AgCu2PS4 [I-42m, tetragonal], electrons by HSE06 + spin-orbit coupling => (S²σ/τ)_max at T = 300 K subject to abs(S) ≥ 100 μV/K 7.7 ×10¹⁰ W/(m K² s)
Ag3VO4 [I-42m, tetragonal], holes by HSE06 + spin-orbit coupling => peak τ-scaled power factor σS²/τ at 300 K 18 ×10¹⁰ W/(m K² s), peak τ-scaled power factor σS²/τ at 600 K 33 ×10¹⁰ W/(m K² s), peak τ-scaled power factor σS²/τ at 900 K 36 ×10¹⁰ W/(m K² s)
AgCuAl2S4 [I-42m, tetragonal], electrons by HSE06 + spin-orbit coupling => peak τ-scaled power factor σS²/τ at 300 K 2.1 ×10¹⁰ W/(m K² s), peak τ-scaled power factor σS²/τ at 600 K 5.6 ×10¹⁰ W/(m K² s), peak τ-scaled power factor σS²/τ at 900 K 11 ×10¹⁰ W/(m K² s)
SrCaMg2Sn2 [P3m1, trigonal], holes by HSE06 + spin-orbit coupling => peak τ-scaled power factor σS²/τ at 300 K 1.9 ×10¹⁰ W/(m K² s), peak τ-scaled power factor σS²/τ at 600 K 7.2 ×10¹⁰ W/(m K² s), peak τ-scaled power factor σS²/τ at 900 K 14 ×10¹⁰ W/(m K² s)
Ba3WO6 [R-3], holes by HSE06 + spin-orbit coupling (remark: The holes are so heavy that they may hop rather than move in bands, which the calculation assumes) => peak τ-scaled power factor σS²/τ at 300 K 9.0 ×10¹⁰ W/(m K² s), peak τ-scaled power factor σS²/τ at 600 K 13 ×10¹⁰ W/(m K² s), peak τ-scaled power factor σS²/τ at 900 K 15 ×10¹⁰ W/(m K² s)
InIrSe3 [R-3, rhombohedral], electrons by r²SCAN + spin-orbit coupling (remark: The undoped crystal's own electrons and holes change the coefficient by 10 μV/K or more up to 10¹⁹ per cm³ at 600 K and up to 10¹⁹ at 900 K, and the second set's often at heavier doping and lower temperature too. Those values hang on the gap, and on giving electrons and holes the same relaxation time. r2SCAN usually makes a gap too narrow. HSE06 gives these bands a gap of 0.73 eV) => (S²σ/τ)_max at T = 300 K subject to abs(S) ≥ 100 μV/K 1.3 ×10¹⁰ W/(m K² s), (S²σ/τ)_max at T = 600 K subject to abs(S) ≥ 100 μV/K 20 ×10¹⁰ W/(m K² s)
Cu2BeSiTe4 [I-42m, tetragonal], electrons by r²SCAN + spin-orbit coupling (remark: The undoped crystal's own electrons and holes change the coefficient by 10 μV/K or more up to 10¹⁸ per cm³ at 300 K, up to 10¹⁹ at 600 K and up to 10²⁰ at 900 K, and the second set's often at heavier doping and lower temperature too. Those values hang on the gap, and on giving electrons and holes the same relaxation time. r2SCAN usually makes a gap too narrow. HSE06 gives these bands a gap of 0.64 eV) => (S²σ/τ)_max at T = 300 K subject to abs(S) ≥ 100 μV/K 4.3 ×10¹⁰ W/(m K² s), (S²σ/τ)_max at T = 600 K subject to abs(S) ≥ 100 μV/K 17 ×10¹⁰ W/(m K² s)
KScF4 [C2/m, monoclinic], electrons by r²SCAN + spin-orbit coupling => peak τ-scaled power factor σS²/τ at 300 K 6.0 ×10¹⁰ W/(m K² s), peak τ-scaled power factor σS²/τ at 600 K 8.4 ×10¹⁰ W/(m K² s), peak τ-scaled power factor σS²/τ at 900 K 12 ×10¹⁰ W/(m K² s)